Simulation summary

- Ag6Ba5C32 (C2/m): r2SCAN+rVV10 formation energy per atom -0.11 eV per atom